DFT results

With r2SCAN+rVV10, we obtain for CoScBC [Pmm2, #25] a unit cell volume (24 atoms) of 262.7 Å³.

With r2SCAN, we obtain for C54 TiSi2 a conventional cell volume of 336.4 Å³ and a number of formula units Z of 8.